Calculated properties

* orthorhombic Ca1 Ge2 In3 La2 Pd1 [Amm2, No. 38]: DFT (r2SCAN) real part of the dielectric function at 633 nm 2.7, imaginary permittivity ε″ at 633 nm 25
* orthorhombic C1 Pt1 Sc3 [Imma, No. 74]: DFT (r2SCAN) real part of the dielectric function at 633 nm 8.5, imaginary permittivity ε″ at 633 nm 12
* tetragonal In1 Mg3 Zn2 [P4/mmm, No. 123]: DFT (r2SCAN) real part of the dielectric function at 633 nm -19, imaginary permittivity ε″ at 633 nm 14
* rhombohedral Al4 Ir1 Ni2 Ru1 [R-3m, No. 166]: DFT (r2SCAN) real part of the dielectric function at 633 nm -2.3, imaginary permittivity ε″ at 633 nm 13
* GdCu2Si2 [I4/mmm]: DFT (r2SCAN) real part of the dielectric function at 633 nm 2.3, imaginary permittivity ε″ at 633 nm 18
* Zn3Cr4PaO12 [Im-3]: r2SCAN+U real part of the dielectric function at 633 nm 6.7, imaginary permittivity ε″ at 633 nm 2.4
* trigonal Ag5 O6 Pb2 [P-31m, No. 162]: DFT (r2SCAN) real part of the dielectric function at 633 nm 7.6, imaginary permittivity ε″ at 633 nm 2.9
* orthorhombic Ag4 Ca1 Sc1 [Cmmm, No. 65]: DFT (r2SCAN) real part of the dielectric function at 633 nm -2.2, imaginary permittivity ε″ at 633 nm 16
* tetragonal Al1 Pd5 Ta1 [P4/mmm, No. 123]: DFT (r2SCAN) real part of the dielectric function at 633 nm 25, imaginary permittivity ε″ at 633 nm 32